r2SCAN meta-GGA run on rhombohedral Ba2CuZn (No. 160), at 4.5 GPa finished: lowest optical phonon frequency at Γ (imaginary shown as negative) = 70.61 cm-1